r2SCAN with HSE06 band edges gives Ge vacancy in SrGeO3 [P-1] (site 2i at 0.25 0.79 0.71, in the growth that favours it most) a formation energy at the VBM for charge state +2 of 1.94 eV, a formation energy at the VBM for charge state +1 of 3.03 eV, a formation energy at the VBM for charge state 0 of 4.63 eV, a formation energy at the VBM for charge state -1 of 6.88 eV, a formation energy at the VBM for charge state -3 of 13.65 eV and a formation energy at the VBM for charge state -4 of 17.77 eV.